DFT results

When Co2B in I4/mcm (-0.8% equibiaxial strain in (001)) is calculated with DFT-r2SCAN, the net magnetic moment is 0.88 μB/atom. Experimentally, unstrained Co2B (Al2Cu type, I4/mcm) has a saturation moment per atom of 0.507 μB (bulk magnetic measurements).

We ran DFT-r2SCAN on Re2O11P2 in Pnma and found that its net magnetic moment is 0.00 μB/atom.

When K2NaLi3Ni2O4 in C222 is calculated with DFT-r2SCAN, the net magnetic moment is 0.17 μB/atom.

We ran r2SCAN+rVV10 on Hf2CsGeTe2 in P6_3/mmc and found that its net magnetic moment is 0.00 μB/atom.